Calculated properties

[a learned potential, harmonic, at constant volume, on a structure that the potential relaxed and DFT didn't] cubic Pb₃GeS₄ in P2₁3, cubic: harmonic heat capacity at 298 K by a learned potential = 188.8 J/(mol K)